Calculations on a complex of a substitutional Zr impurity at the Ga site and a substitutional Be impurity at the Ga site in monoclinic gallium sesquioxide with PBE0 yield a binding energy (positive if they attract) (Be_Ga(0) + Zr_Ga(+1) → Be_Ga–Zr_Ga(+1)) of 0.10 eV and a binding energy (positive if they attract) (Be_Ga(-1) + Zr_Ga(+1) → Be_Ga–Zr_Ga(0)) of 0.62 eV.
With r2SCAN meta-GGA, we obtain for the (103) surface of AgCuAl2S4 in I-42m (ending in half a plane of Ag over S) an outer atoms move out from slab middle (Ag) of -0.68 Å.
Calculations on rhombohedral Sc4Ir2Pt in R-3m, #166 with r²SCAN, intrinsic part, bands filled at 300 K yield a spin Hall conductivity in r2SCAN with the spin along its own flow of 77 ħ/e S/cm and a spin Hall conductivity in r2SCAN of 108 ħ/e S/cm.
With r2SCAN meta-GGA, we obtain for tetragonal Co2RuAlC in P4/mmm, #123 a bulk modulus of 230 GPa.